Simulation summary

DFT-r2SCAN run on AgSb2F11 [I4/mcm, no. 140] finished: Vzz at the Ag nucleus = 2.10 ×10²¹ V/m², electric field gradient asymmetry η at the silver nucleus = 0.00, Vzz at the Sb nucleus = 10.9 ×10²¹ V/m², electric field gradient asymmetry η at the antimony nucleus = 0.03, magnitude of the Sb quadrupole coupling constant = 144 MHz, highest pure quadrupole resonance frequency of antimony = 43.1 MHz